First-principles data

formula	space group	system	theory	remark	result
BiCa2NaCl8	P2/m, No. 10	-	r2SCAN+rVV10	-	effective mass of electrons 1.10 m_0
TiHfN	P2/m, No. 10	-	DFT-r2SCAN	-	average distance from Ti to its 3 nearest neighbors 2.112 angstrom
CsO3	P2_1/c, No. 14	-	DFT-r2SCAN	-	electron density-of-states effective mass 12 m_0; NC (300 K) 1.1e+21 per cm³; energy offset of the next same-spin conduction band 0.00 eV; hole mass 20 m_0; DOS effective mass m*_DOS (holes) 13 m_0; 300 K effective density of valence-band states NV 1.2e+21 per cm³
IrTl2RbBr8	P2/m, No. 10	-	r2SCAN+rVV10	-	density of states at the Fermi energy including spin-orbit interaction 0.40 per eV per atom
Ga6Ag5Mg	C2/m, No. 12	-	DFT-r2SCAN	-	density of states at the Fermi energy 0.29 per eV per atom
Na2RuNbO6	P21/c	-	DFT-r2SCAN	-	EFG tensor eigenvalue Vzz for Na 0.64 ×10²¹ V/m²; Na quadrupolar asymmetry parameter ηQ 0.76; Na quadrupolar coupling magnitude 1.62 MHz; highest Na NQR frequency 0.884 MHz; EFG tensor eigenvalue Vzz for Ru 0.39 ×10²¹ V/m²; Ru quadrupolar asymmetry parameter ηQ 0.64
Sc2MnCuGe4	Amm2	-	SevenNet-l3i5 (machine-learned potential)	-	formation energy per atom -0.44 eV per atom
TiNi	I4/mmm	-	DFT-r2SCAN	-	EFG tensor eigenvalue Vzz for Ni 1.68 ×10²¹ V/m²; Ni quadrupolar asymmetry parameter ηQ 0.37; Ni quadrupolar coupling magnitude 6.58 MHz; highest Ni NQR frequency 3.37 MHz
Cs3BP2	C2/c, No. 15	-	DFT-HSE06	-	computed band gap 2.50 eV
LuGd7O12	I2_12_12_1, No. 24	600 K	DFT-r2SCAN	-	lattice heat conductivity 4.8 W/m-K; κL (isotopically pure) 4.8 W/m-K; lattice thermal conductivity at a grain size of 100 nm 3.2 W/m-K; phonon thermal diffusivity 1.9 mm²/s; isochoric heat capacity per unit volume 2.54 MJ/(m³ K); anharmonic phonon linewidth as a percentage of phonon frequency (weighted by heat capacity) 3.6
SnAuEu	Imm2, No. 44	-	DFT-r2SCAN	-	number of electrons in occupied 5s states per Sn atom 1.4; EF-referenced center of mass of the occupied Sn 5s partial DOS -7.68 eV; number of electrons in occupied 5p states per Sn atom 2.9; EF-referenced center of mass of the occupied Sn 5p partial DOS -2.68 eV
Be4PtLi	F-43m, No. 216	-	DFT-r2SCAN	-	ε2^inter(3 eV) 11; ε2^inter(5 eV) 7.3
Cr8MnCu7O32	P-1, No. 2	-	r2SCAN+U	-	formation energy per atom -1.42 eV per atom
AlInO3	P6_3mc, No. 186	-	DFT-r2SCAN	-	bulk modulus B0 207 GPa
CsSbCl4F2	P42/m	-	DFT-HSE06	-	computed direct band gap 3.70 eV; computed electronic band gap Eg with SOC included 3.70 eV; computed spin-orbit-corrected direct band-gap energy 3.70 eV
Mo2Te3Se	P3m1, No. 156	conduction electrons	r2SCAN+SOC	The undoped crystal's own electrons and holes change the coefficient by 10 μV/K or more up to 10¹⁸ per cm³ at 600 K and up to 10¹⁹ at 900 K, and the second set's often at heavier doping and lower temperature too. Those values hang on the gap, and on giving electrons and holes the same relaxation time. r2SCAN usually makes a gap too narrow. HSE06 gives these bands a gap of 0.95 eV	Seebeck coefficient (1e+18 cm⁻³ doping, 900 K) -166 uV/K; Seebeck coefficient (1e+19 cm⁻³ doping, 900 K) -384 uV/K; Seebeck coefficient (1e+20 cm⁻³ doping, 900 K) -324 uV/K; Seebeck coefficient (1e+21 cm⁻³ doping, 900 K) -143 uV/K